DFT results

[r2SCAN with HSE06 band edges] YIr₂ on GaN(10-10) (remark: this method failed its lab check): n-type Schottky barrier = 1.55 eV, p-type Schottky barrier = 1.60 eV
[r2SCAN+rVV10 with HSE06 band edges] Immm RbO(001)/I4/mmm Bi₂O₂Se(103): valence band offset ΔE_v (positive if lower in the substrate) = 0.70 eV
[r²SCAN] ScAu₄Zn₂Al (R-3m): mean Bader atomic volume of scandium = 10.6 Å³, mean Bader atomic volume of gold = 22.9 Å³, mean Bader atomic volume of zinc = 12.6 Å³, mean Bader atomic volume of aluminum = 6.7 Å³
[r²SCAN] NaUO₂(BO₃) (Pbcm), (101) face, 2 O (out of NaO₃) termination above O (out of OB), B (out of OB), NaO (out of NaO₃) and U, from the bulk band edges: surface electron affinity χ = 4.97 eV
[r²SCAN] La₂Ni₂In(201) slab (P4/mbm), Ni termination above La: surface energy = 0.89 J/m^2
[r2SCAN+rVV10 with HSE06 band edges] Pnma SrGd₂O₄(100)/Pnma Ca₃AsN(110) (remark: 4f levels left out): valence band offset ΔE_v (positive if lower in the substrate) = -2.93 eV, conduction band offset ΔE_c (positive if lower in the substrate) = 0.53 eV
[HSE] Cs₂PuO₂Br₄ (C2/m): calculated band-gap energy = 1.96 eV
[r²SCAN] TaRuZn (Cmcm): product of resistivity and electron mean free path along the least favourable axis = 30.1 ×10⁻¹⁶ Ω m²
[r²SCAN] CsH₃P₂O₆ (P-1): average on-site IFC (Cs) = 25 N/m, average on-site IFC (H) = 152 N/m, average on-site IFC (P) = 932 N/m, average on-site IFC (O) = 380 N/m
[r2SCAN+U] CsAcMo₂O₇ (P4/mmm): net magnetic moment μ = 0.00 μB/atom
[HSE] SrCu(SO₄)₂ (P-1): calculated lowest direct bandgap = 4.13 eV
[HSE] diamond cubic Si (Fd-3m), C on Si's site next to Zn on Si's site: binding energy of the complex for Fermi level at the valence band maximum (energy released on pairing) = 0.71 eV, binding energy of the complex for Fermi level in the middle of the gap (energy released on pairing) = 0.67 eV, binding energy of the complex for Fermi level at the conduction band minimum (energy released on pairing) = 0.64 eV, binding energy of the complex for neutral pair from neutral constituents (energy released on pairing) = 0.71 eV
[r²SCAN] Ca₄AuIn (C2/c): density of states at the Fermi energy = 0.70 per eV per atom
[r2SCAN+rVV10] KNaAgP (P2₁/m): energy separation between the two highest valence bands = 0.08 eV
[r2SCAN + SOC] Ca2Ga2O5 (Ima2), holes: Seebeck coefficient (1e+18 cm⁻³ doping, 900 K) = 703 μV K⁻¹, Seebeck coefficient (1e+19 cm⁻³ doping, 900 K) = 505 μV K⁻¹, Seebeck coefficient (1e+20 cm⁻³ doping, 900 K) = 307 μV K⁻¹, Seebeck coefficient (1e+21 cm⁻³ doping, 900 K) = 115 μV K⁻¹
[r2SCAN+rVV10] TlHoS2 (R-3m) (remark: 4f levels left out): energy above the ground-state hull = 0.0 meV per atom, density ρ = 7.09 g/cc, SOC-corrected formation energy = -1.704 eV atom⁻¹
[r2SCAN+U] AgCrF₄(100) slab (P2₁/c), half a plane of Ag termination above F, from the bulk band edges: VBM depth below vacuum = 5.15 eV
[r²SCAN] YMgRh (P-62m): partial DOS of Y 4d states at E_F per eV and Y atom = 0.72, partial DOS of Rh 4d states at E_F per eV and Rh atom = 0.29
[r2SCAN-L] HfZrZn2Ga4 (I4/mmm): ΔE_f = -0.42 eV atom⁻¹
[r²SCAN] La₂AgPdO₆ (P-1): single-crystal elastic constant C11 = 191 GPa, single-crystal elastic constant C12 = 126 GPa, single-crystal elastic constant C13 = 110 GPa, single-crystal elastic constant C22 = 198 GPa, single-crystal elastic constant C23 = 126 GPa, single-crystal elastic constant C33 = 244 GPa
[rVV10] CdAu₂F₈ (C2/m) (remark: doubtful): harmonic average of the effective mass of holes over crystal directions = 3.134 m_0
[r²SCAN] Rh₆Zn₅As (Immm): CIELAB lightness L* = 78, CIE a* = -2, b* (CIELAB color) = 1, C*_ab = 2
[r²SCAN] Sc₄Ir₇Ga₆ (Im-3m): main component V_zz of the EFG tensor at Sc = 6.23 ×10²¹ V/m², EFG asymmetry parameter η at the Sc site = 0.00, magnitude of the Sc quadrupole coupling constant = 33.1 MHz, highest-frequency Sc NQR line = 7.10 MHz, main component V_zz of the EFG tensor at Ga = -1.99 ×10²¹ V/m², EFG asymmetry parameter η at the Ga site = 0.00
[r²SCAN] MgNi3Pd4 (P4/mmm) (remark: the magnetic order is undecided): net magnetic moment μ = 0.34 μB/atom